| Crystal | Symmetry | Functional | Seebeck coefficient with 10¹⁹ electrons per cm³ at 600 K by AMSET [μV/K] | Rate at which polar phonons scatter electrons in the pure crystal at 600 K [per ps] | Share of polar phonons in the pure crystal's scattering of electrons at 600 K [%] | Conductivity with 10¹⁹ electrons per cm³ at 600 K by AMSET [S/cm] |
|---|---|---|---|---|---|---|
| ordered CdSb0.5As0.5 | Pca2_1 | AMSET without the carriers' screening of phonons (r²SCAN's bands fitted to HSE06's, with spin-orbit coupling) | -339 | 49.5 | 90 | 191 |